DFT results

With r2SCAN+SOC, we obtain for zinc blende PoZn a volume of the conventional unit cell of 256.7 Å³ and a number of formula units Z of 4.
With rVV10, we obtain for TaWSe3Te [P3m1] a volume of the conventional unit cell (6 atoms) of 140.6 Å³.
With DFT-r2SCAN, we obtain for Zr4PtCu [P2/m] a unit cell volume (Z = 1) of 118.4 Å³.
Calculations on Y2TaNbPb2 [P-4m2] with DFT-HSE06 yield a unit-cell volume of 145.9 Å³ and a number of formula units Z of 1.
With SevenNet-l3i5+D3(BJ) (machine-learned potential), we obtain for BiCO3 [R-3m, rhombohedral] a volume of the conventional unit cell (hexagonal axes, 30 atoms) of 408.0 Å³ and a volume per atom of 13.60 Å³.
With DFT-r2SCAN, we obtain for Ge2SbScTe5 [Cm, monoclinic] a conventional cell volume (18 atoms) of 555.6 Å³.
With PBE0, we obtain for Br5Nb [P-1, triclinic] a conventional cell volume of 481.3 Å³ and a number of formula units Z of 2.
With DFT-PBEsol, we obtain for AsTb [Fm-3m, cubic] a conventional cell volume (Z = 4) of 191.0 Å³.
With DFT-r2SCAN, we obtain for Ga5N6Sc [Cm, monoclinic] a volume of the unit cell of 284.8 Å³ and a number of atoms in the cell of 24.
Calculations on Ag3Pt2 [R-3m, rhombohedral] with EAM (force field) yield a volume of the unit cell (hexagonal axes, Z = 3) of 234.3 Å³.
With BLYP, we obtain for MnO4Pb2 [P-421c, tetragonal] a conventional cell volume of 941.4 Å³, a number of atoms in the cell of 56 and a volume per atom of 16.81 Å³.
With DFT-HSE06, we obtain for As2CdCuP2Sr4 [Pm, monoclinic] a unit cell volume (Z = 1) of 285.0 Å³.